First-principles data

HSE gives LiMn2O2(SO4)2 [P1, No. 1] a size of the largest magnetic moment inside any manganese atomic sphere of 3.15 μB and a size of the largest magnetic moment inside any oxygen atomic sphere of 0.57 μB.